orthorhombic CoV12Si3 [Pmmm]
functional: r²SCAN
permittivity at 633 nm (ε1): -6.5
permittivity at 633 nm (ε2): 32

tetragonal Sn2GaGe [I-42d]
functional: r²SCAN
permittivity at 633 nm (ε1): 3.8
permittivity at 633 nm (ε2): 8.5

tetragonal MoTa4 [I4/mmm]
functional: r²SCAN
permittivity at 633 nm (ε1): 0.72
permittivity at 633 nm (ε2): 15

cubic IrFeZrSc [F-43m]
functional: r²SCAN
permittivity at 633 nm (ε1): 5.3
permittivity at 633 nm (ε2): 21

Cr2AlB2 [P4/mbm]
functional: r²SCAN
permittivity at 633 nm (ε1): 8.9
permittivity at 633 nm (ε2): 33

hexagonal Al3ZnTa2 [P6_3/mmc]
functional: r²SCAN
permittivity at 633 nm (ε1): 4.5
permittivity at 633 nm (ε2): 23

ZrPdPt4 [C2/m]
functional: r²SCAN
permittivity at 633 nm (ε1): -5.9
permittivity at 633 nm (ε2): 22

tetragonal Ga8NiZr2 [P4/mmm]
functional: r²SCAN
permittivity at 633 nm (ε1): -2.5
permittivity at 633 nm (ε2): 20

hexagonal GaInPt [P-62m]
functional: r²SCAN
permittivity at 633 nm (ε1): -16
permittivity at 633 nm (ε2): 16

cubic Al4Au4Ba3 [I-43m]
functional: r²SCAN
permittivity at 633 nm (ε1): -3.9
permittivity at 633 nm (ε2): 13

ScBC [P63/mmc]
functional: r²SCAN
permittivity at 633 nm (ε1): -1.8
permittivity at 633 nm (ε2): 19

monoclinic La5S6 [C2/m]
functional: r²SCAN+rVV10
permittivity at 633 nm (ε1): 1.6
permittivity at 633 nm (ε2): 1.4

triclinic PtB (platinum monoboride) [P-1]
functional: r²SCAN
permittivity at 633 nm (ε1): 16
permittivity at 633 nm (ε2): 16

orthorhombic Cu4LaGe2 [Cmmm]
functional: r²SCAN
permittivity at 633 nm (ε1): -2.2
permittivity at 633 nm (ε2): 14

tetragonal Al2Ir2CoMnV2 [P-4m2]
functional: r²SCAN
permittivity at 633 nm (ε1): 8.4
permittivity at 633 nm (ε2): 18

orthorhombic Ir2RuZr3 [Cmmm]
functional: r²SCAN
permittivity at 633 nm (ε1): 2.7
permittivity at 633 nm (ε2): 24

Mn4Al13Si4 [F-43m]
functional: r²SCAN
permittivity at 633 nm (ε1): 8.4
permittivity at 633 nm (ε2): 24

orthorhombic SnScAgSe4 [Imma]
functional: r²SCAN+rVV10
permittivity at 633 nm (ε1): 10
permittivity at 633 nm (ε2): 3.8

tetragonal Ce2Sb [I4/mmm]
functional: r²SCAN+rVV10
permittivity at 633 nm (ε1): 2.9
permittivity at 633 nm (ε2): 13

tetragonal Cu8SrP4 [I4/m]
functional: r²SCAN
permittivity at 633 nm (ε1): 7.4
permittivity at 633 nm (ε2): 11

orthorhombic NiCa2B10 [Pbam]
functional: r²SCAN
permittivity at 633 nm (ε1): 10
permittivity at 633 nm (ε2): 18

hexagonal Sn2Cu4Zr3 [P-62m]
functional: r²SCAN
permittivity at 633 nm (ε1): 3.5
permittivity at 633 nm (ε2): 23

tetragonal Au6MgSb [P4/mmm]
functional: r²SCAN
permittivity at 633 nm (ε1): -17
permittivity at 633 nm (ε2): 17

Zr2Ru5GeSi2 [P4/mbm]
functional: r²SCAN
permittivity at 633 nm (ε1): 10
permittivity at 633 nm (ε2): 23